First-principles data

hexagonal intermetallic Zr$_2$PdAl$_3$ (P6$_3$/mmc) was studied in r²SCAN, where its E$_{hull}$ equals 0.0 meV per atom, its cohesion energy equals 5.13 eV per atom, its electronic DOS g(E$_F$) equals 0.50 per eV per atom, its bare electronic specific heat coefficient γ equals 7.02 mJ/(mol K²) and its calculated density equals 5.91 g/cc.
Within r²SCAN, hexagonal yttrium nickel silicide YNi$_3$Si$_2$ (P6$_3$/mmc) is found to have an E$_{hull}$ of 34 meV per atom, a cohesion energy of 5.31 eV per atom, an electronic DOS g(E$_F$) of 0.58 per eV per atom, a bare electronic specific heat coefficient γ of 8.16 mJ/(mol K²) and a calculated density of 6.26 g/cc.
Mn₂Fe₂NiIrAl₂ (No. 115) was studied in r²SCAN, where its E$_{hull}$ equals 95 meV per atom, its cohesion energy equals 4.70 eV per atom, its electronic DOS g(E$_F$) equals 0.60 per eV per atom, its bare electronic specific heat coefficient γ equals 11.36 mJ/(mol K²), its calculated density equals 8.71 g/cc and its DFT+SOC formation energy equals -0.355 eV per atom.
Within r²SCAN, Sc2Ir2Ga3 (C2/m) is found to have an E$_{hull}$ of 35 meV per atom, a cohesion energy of 5.25 eV per atom, an electronic DOS g(E$_F$) of 0.46 per eV per atom, a bare electronic specific heat coefficient γ of 7.56 mJ/(mol K²), a calculated density of 9.56 g/cc and a DFT+SOC formation energy of -0.837 eV per atom.
trigonal intermetallic CaLaPt$_2$Zn$_2$ (P$\bar{3}$m1) was studied in r²SCAN, where its E$_{hull}$ equals 34 meV per atom, its cohesion energy equals 4.27 eV per atom, its electronic DOS g(E$_F$) equals 0.62 per eV per atom, its bare electronic specific heat coefficient γ equals 8.70 mJ/(mol K²), its calculated density equals 9.02 g/cc and its DFT+SOC formation energy equals -0.862 eV per atom.
CuAu5Ga2 (Pbam) was studied in r²SCAN, where its E$_{hull}$ equals 61 meV per atom, its cohesion energy equals 3.41 eV per atom, its electronic DOS g(E$_F$) equals 0.26 per eV per atom, its bare electronic specific heat coefficient γ equals 4.80 mJ/(mol K²), its calculated density equals 14.59 g/cc and its DFT+SOC formation energy equals -0.083 eV per atom.
tetragonal Sr$_2$Gd$_2$Ge$_2$O (I4/mmm) was studied in r²SCAN, where its E$_{hull}$ equals 0.0 meV per atom, its cohesion energy equals 4.68 eV per atom, its electronic DOS g(E$_F$) equals 0.10 per eV per atom, its bare electronic specific heat coefficient γ equals 1.68 mJ/(mol K²) and its calculated density equals 5.92 g/cc.
SrRh2Al10 (Cmcm) was studied in r²SCAN, where its E$_{hull}$ equals 0.0 meV per atom, its cohesion energy equals 4.28 eV per atom, its electronic DOS g(E$_F$) equals 0.15 per eV per atom, its bare electronic specific heat coefficient γ equals 4.7 mJ/(mol K²) and its calculated density equals 4.35 g/cc.